crystal & space group & functional & result \\
\hline
InGa3N3As & P3m1 & GFN1-xTB (tight binding) & volume of the unit cell (8 atoms) 131.0 Å³ \\
Cs2RbAcCl6 & C2/m & r²SCAN+rVV10 & volume of the unit cell (20 atoms) 778.6 Å³ \\
Hf2VNi & P4/mmm & MACE-MPA-0 (machine-learned potential) & volume of the unit cell 68.18 Å³; number of atoms in the cell 4 \\
ZnCu2Al2Se6 & P1 & GGA-PBEsol & volume of the unit cell 244.0 Å³; number of atoms in the cell 11 \\
Na5MoO5 & C2/m & r²SCAN+U & volume of the unit cell (Z = 2) 278.7 Å³ \\
LiNb2S4 & R-3m & r²SCAN+rVV10 & volume of the unit cell (hexagonal axes) 366.4 Å³; number of formula units Z 3 \\
AlB2-type niobium diboride & - & SevenNet-l3i5 (machine-learned potential) & volume of the unit cell 28.15 Å³; number of atoms in the cell 3 \\
kesterite-type CZGSe & - & GGA-PBEsol & volume of the unit cell 341.4 Å³; number of formula units Z 2 \\
ScZr2N3 & P-3m1 & HSE & volume of the unit cell (6 atoms) 70.03 Å³ \\
Bi2SSeTe & P2_1/m & r²SCAN+D3(BJ) & volume of the unit cell 305.8 Å³; number of formula units Z 2 \\
GdRuAl & Cmcm & r²SCAN & volume of the unit cell (Z = 8) 446.6 Å³ \\
Mn2FePd3 & Cmmm & DFT-LDA & volume of the unit cell 158.8 Å³; number of atoms in the cell 12 \\
WSiC2 & Pmn2_1 & GGA-PBEsol & volume of the unit cell 91.64 Å³; number of formula units Z 2 \\
Hf5ZnSn3 & P63/mcm & r²SCAN & volume of the unit cell 369.5 Å³; number of atoms in the cell 18 \\
CaBi2Se4 & R-3m & vdW-DF3-opt2 & volume of the unit cell (hexagonal axes) 589.7 Å³; number of formula units Z 3 \\
TaNbP2 & P-6m2 & GGA-PBE & volume of the unit cell 63.88 Å³; number of atoms in the cell 4 \\
YPd2Zn & Pmma & PET-OMAD-S (machine-learned potential) & volume of the unit cell 145.7 Å³; number of atoms in the cell 8 \\
Pt2CoAl4 & P4/mmm & r²SCAN & volume of the unit cell (Z = 1) 104.1 Å³ \\
LuAgSe2 & P2_12_12_1 & r²SCAN & volume of the unit cell (Z = 4) 382.7 Å³; volume per atom 23.92 Å³ \\
HfAuAl & F-43m & GGA-PBEsol & volume of the unit cell 240.7 Å³; number of atoms in the cell 12; volume per atom 20.06 Å³ \\
Cs3Co2O5 & Cm & r²SCAN+U & volume of the unit cell 482.4 Å³; number of atoms in the cell 20 \\
CoPdAg2In & P3m1 & r²SCAN & volume of the unit cell 91.13 Å³; number of atoms in the cell 5 \\
Tl3TaO4 & I-43m & MACE-MPA-0 (machine-learned potential) & volume of the unit cell 352.9 Å³; number of formula units Z 2; volume per atom 22.06 Å³ \\
MnAu2 & I4/mmm & BLYP & volume of the unit cell (Z = 2) 109.4 Å³ \\